First-principles data

Within r2SCAN+rVV10, Cd2TcBr8 [C2/m] is found to have a cell volume of 653.8 Å³ and a number of atoms in the cell of 22. rock salt lanthanum bismuthide was studied in PBEsol, where its cell volume V equals 281.9 Å³ and its number of formula units Z equals 4. Within Hartree-Fock+SOC, orthorhombic BaPb2O3 (barium lead oxide) [Immm] is found to have a volume of the unit cell of 237.9 Å³ and a number of formula units Z of 2. Within r2SCAN, ThCoSn [P-62m] is found to have a unit cell volume (Z = 3) of 189.0 Å³. Within PBEsol, Sc3AsSe2 [C2/m] is found to have a conventional cell volume of 236.7 Å³, a number of formula units Z of 2 and a volume per atom of 19.72 Å³. tetragonal intermetallic Sc2TiIn [P4/mmm] was studied in HSE06, where its volume of the conventional unit cell (Z = 1) equals 86.51 Å³. Within MACE-MPA-0 (machine-learned potential), tetragonal intermetallic Mg2Y2AgAu3 [I4mm] is found to have a unit cell volume of 335.9 Å³ and a number of formula units Z of 2. TiO2(B) [C2/m] was studied in Buckingham (force field), where its conventional cell volume equals 286.5 Å³, its number of atoms in the cell equals 24 and its volume per atom equals 11.94 Å³. Within r2SCAN, orthorhombic DyNiSi (dysprosium nickel silicide) [Pnma] is found to have a volume of the unit cell (12 atoms) of 201.5 Å³. Within MACE-MPA-0 (machine-learned potential), cubic intermetallic MgIr2In [Fm-3m] is found to have a conventional cell volume (16 atoms) of 260.0 Å³. tetragonal intermetallic Zr7Mo [P4/mmm] was studied in PBEsol, where its unit cell volume equals 169.7 Å³ and its number of atoms in the cell equals 8. monoclinic ZnLi4TeO6 [C2] was studied in HSE06, where its volume of the conventional unit cell (Z = 2) equals 223.7 Å³ and its volume per atom equals 9.320 Å³. monoclinic BiCuO2 (bismuth copper oxide) [P2_1/m] was studied in r2SCAN+U, where its unit-cell volume (Z = 2) equals 129.8 Å³. Within r2SCAN+SOC, trigonal ScTi2N3 (scandium titanium nitride) [P-3m1] is found to have a unit cell volume (Z = 1) of 60.11 Å³ and a volume per atom of 10.02 Å³. rhombohedral BiInSe3 (bismuth indium selenide) [R3m] was studied in r2SCAN+rVV10, where its volume of the unit cell (hexagonal axes, Z = 3) equals 407.7 Å³. Within rev-vdW-DF2, NaAsF6 [Fm-3m] is found to have a cell volume V (Z = 4) of 537.8 Å³ and a volume per atom of 16.81 Å³. Within revPBE, tetragonal In4AlN5 (indium aluminum nitride) [I4/mmm] is found to have a cell volume of 252.1 Å³, a number of atoms in the cell of 20 and a volume per atom of 12.61 Å³. Within PBEsol, alpha-iron is found to have a unit cell volume of 21.59 Å³, a number of atoms in the cell of 2 and a volume per atom of 10.80 Å³. Within r2SCAN, tetragonal Ni4Ca2SbAs3 [P-4m2] is found to have a unit-cell volume (10 atoms) of 170.5 Å³. Pb3ZrHf2O9 [P4/mmm] was studied in SevenNet-0 (machine-learned potential), where its conventional cell volume equals 218.1 Å³ and its number of formula units Z equals 1. Within r2SCAN+rVV10, tetragonal intermetallic CaHfPt2 [P4/mmm] is found to have a unit cell volume (Z = 1) of 78.79 Å³ and a volume per atom of 19.70 Å³. rhombohedral TiB (titanium monoboride) [R-3m] was studied in r2SCAN, where its unit-cell volume (hexagonal axes, Z = 6) equals 132.7 Å³. Within r2SCAN, rhombohedral AlF (aluminum monofluoride) [R-3] is found to have a cell volume V (hexagonal axes, Z = 72) of 1871 Å³. Within r2SCAN0, C14 Mn2Nb is found to have a volume of the unit cell (Z = 4) of 202.2 Å³. Within LDA, cubic intermetallic ScAu5 [F-43m] is found to have a unit-cell volume (24 atoms) of 427.3 Å³. CdZnSSe [P3m1] was studied in Stillinger-Weber (force field), where its cell volume V equals 95.29 Å³, its number of formula units Z equals 1 and its volume per atom equals 23.82 Å³. Within optB86b-vdW, CsNaIn2Si2 [P4mm] is found to have a cell volume of 180.9 Å³, a number of formula units Z of 1 and a volume per atom of 30.15 Å³. Sr2MgMoO6 [Fm-3m] was studied in r2SCAN+D3(BJ), where its unit cell volume (40 atoms) equals 487.2 Å³ and its volume per atom equals 12.18 Å³. rhombohedral BiTl5Ge2I12 [R3] was studied in optB86b-vdW, where its cell volume (hexagonal axes, 60 atoms) equals 2488 Å³. ZnY2Pd3 [P4/mmm] was studied in PBEsol, where its unit cell volume (6 atoms) equals 110.5 Å³. Within r2SCAN+U+rVV10, monoclinic Ca2CuP2O8 [C2/m] is found to have a cell volume V of 328.6 Å³, a number of formula units Z of 2 and a volume per atom of 12.64 Å³. Within HSE06, spinel cadmium indium selenide is found to have a unit cell volume (56 atoms) of 1494 Å³.